First-principles data

1. MgVO3 in No. 63: MS1 mean electron mass 2.25 m_e
2. CaScZn4 in No. 47: r2SCAN reflectance (450 nm) 41 %, reflectance (550 nm) 58 %, reflectance (633 nm) 64 %, reflectance (650 nm) 64 %
3. Pt2Rh3Al5 in No. 123: MACE-MPA-0 (machine-learned potential) shear modulus (Hill average) 43.71 GPa, Young's modulus (Hill average) 121.8 GPa, elastic constant C11 202.6 GPa, elastic constant C12 179.5 GPa, elastic constant C13 180.0 GPa, elastic constant C33 222.6 GPa
4. GeSb4Se7 in No. 164: optPBE-vdW volume 27.7 Å³/atom
5. Bi2MnSe4 in No. 12: r²SCAN+rVV10 nearest neighbours (Mn–Se) 2.59 Å, nearest neighbours (Bi–Se) 2.75 Å
6. C20H20N6O8Zn in No. 2: r²SCAN+rVV10 elastic constant (C24) -0.3 GPa, elastic constant (C25) 4.6 GPa, elastic constant (C26) -3.2 GPa, elastic constant (C34) -9.3 GPa, elastic constant (C35) 45.0 GPa, elastic constant (C36) -7.5 GPa
7. KTlCaCl4 in No. 107: r²SCAN + spin-orbit coupling valence spin splitting 22 meV, conduction spin splitting 59 meV, conduction spin splitting coefficient α 0.37 eV Å
8. Mg2Pd2Al in Immm: r2SCAN colour CIELAB (L*) 81, colour CIELAB (a*) -1, colour CIELAB (b*) 3, colour CIELAB (C*) 4
9. NiPt5Ag2 in No. 139: r2SCAN states at the Fermi level per eV per atom of its element (Ni 3d) 1.13, states at the Fermi level per eV per atom of its element (Pt 5d) 0.90, states at the Fermi level per eV per atom of its element (Ag 4d) 0.097
10. HfS3(010) surface in No. 63, 2 S termination above Hf, from the bulk band edges: r²SCAN+rVV10 surface ionization energy 6.04 eV
11. AgCrZrS4 in P2/m: r2SCAN vibrational free energy (50 K) 37 meV/atom, vibrational free energy (100 K) 33 meV/atom, vibrational free energy (200 K) 16 meV/atom, vibrational free energy (298 K) -12 meV/atom, vibrational free energy (600 K) -138 meV/atom, vibrational free energy (1000 K) -364 meV/atom
12. ScV2O4 in No. 141: r²SCAN+U interband onset 2.73 eV, sunlight absorbed by an opaque piece 83 %, daylight through a 10 nm film 93 %, width of hyperbolic range 0.53 eV, mean interband ε2 from 800 to 2500 nm 0.18